Calculations on NaGa4N4H in P3m1 (temperature: 300) with Boltzmann equation in r2SCAN yield an isotropic average of the lattice thermal conductivity tensor at room temperature (Boltzmann transport, r2SCAN meta-GGA) of 39.49 W/m-K, a lattice thermal conductivity along the least conductive direction at room temperature (r2SCAN) of 4.20 W/m-K, a maximum-to-minimum directional phonon thermal conductivity ratio at room temperature from the r²SCAN functional of 13.6, a mode-averaged phonon linewidth normalized by frequency at room temperature with the r2SCAN meta-GGA of 0.5 % and an off-diagonal share of the lattice thermal conductivity at room temperature from r2SCAN Boltzmann transport of 0.45 %.

Calculations on CuAsTeSe in No. 62 (temperature: 300) with Boltzmann equation in r2SCAN+rVV10 yield an isotropic average of the lattice thermal conductivity tensor at room temperature (Boltzmann transport, r2SCAN meta-GGA) of 1.99 W/m-K, a 300 K lattice thermal conductivity (LTC) in the lowest-κ direction from r2SCAN Boltzmann transport calculations of 0.87 W/m-K, a lattice thermal conductivity anisotropy ratio κ_max/κ_min at room temperature (BTE, r2SCAN) of 3.09, a mean relative spectral width of the phonon modes at room temperature from Boltzmann transport theory at the r²SCAN level of 3.01 % and an off-diagonal share of the lattice thermal conductivity at room temperature from r2SCAN Boltzmann transport of 5.59 %.

With Boltzmann equation in r2SCAN, we obtain for LiMoO2 in No. 2 (temperature: 300) an isotropic average of the lattice thermal conductivity tensor at room temperature (Boltzmann transport, r2SCAN meta-GGA) of 8.62 W/m-K, a 300 K lattice thermal conductivity (LTC) in the lowest-κ direction from r2SCAN Boltzmann transport calculations of 4.06 W/m-K, a lattice thermal conductivity anisotropy ratio κ_max/κ_min at room temperature (BTE, r2SCAN) of 2.96, a mean relative spectral width of the phonon modes at room temperature from Boltzmann transport theory at the r²SCAN level of 2.86 % and an off-diagonal share of the lattice thermal conductivity at room temperature from r2SCAN Boltzmann transport of 6.64 %.

Calculations on BaCeAs2 in No. 166 (temperature: 300) with Boltzmann equation in r2SCAN+rVV10 yield an isotropic average of the lattice thermal conductivity tensor at room temperature (Boltzmann transport, r2SCAN meta-GGA) of 8.66 W/m-K, a 300 K lattice thermal conductivity (LTC) in the lowest-κ direction from r2SCAN Boltzmann transport calculations of 7.94 W/m-K, a lattice thermal conductivity anisotropy ratio κ_max/κ_min at room temperature (BTE, r2SCAN) of 1.14, a mean relative spectral width of the phonon modes at room temperature from Boltzmann transport theory at the r²SCAN level of 0.66 % and an off-diagonal share of the lattice thermal conductivity at room temperature from r2SCAN Boltzmann transport of 0.66 %.

Calculations on 4H-SiC in P63mc (temperature: 300, grain: 20) with Boltzmann equation in r2SCAN yield an isotropic average of the lattice thermal conductivity tensor at room temperature (Boltzmann transport, r2SCAN meta-GGA) of 400.19 W/m-K, a 300 K lattice thermal conductivity (LTC) in the lowest-κ direction from r2SCAN Boltzmann transport calculations of 341.56 W/m-K, a lattice thermal conductivity anisotropy ratio κ_max/κ_min at room temperature (BTE, r2SCAN) of 1.26, a mean relative spectral width of the phonon modes at room temperature from Boltzmann transport theory at the r²SCAN level of 0.13 %, an off-diagonal share of the lattice thermal conductivity at room temperature from r2SCAN Boltzmann transport of 0.08 % and an average lattice thermal conductivity at room temperature for a grain size of 20 nm (r2SCAN) of 31.5 W/m-K. Experiment gives it a thermal conductivity of 4.9 W/(cm K) (4H, 300 K).

With Boltzmann equation in r2SCAN, we obtain for Y2Ni2O7 in No. 227 (temperature: 300, grain: 50) an isotropic average of the lattice thermal conductivity tensor at room temperature (Boltzmann transport, r2SCAN meta-GGA) of 9.97 W/m-K, a 300 K lattice thermal conductivity (LTC) in the lowest-κ direction from r2SCAN Boltzmann transport calculations of 9.97 W/m-K, a lattice thermal conductivity anisotropy ratio κ_max/κ_min at room temperature (BTE, r2SCAN) of 1.00, a mean relative spectral width of the phonon modes at room temperature from Boltzmann transport theory at the r²SCAN level of 1.55 %, an off-diagonal share of the lattice thermal conductivity at room temperature from r2SCAN Boltzmann transport of 6.17 % and an average lattice thermal conductivity at room temperature for a grain size of 50 nm (r2SCAN) of 4.8 W/m-K.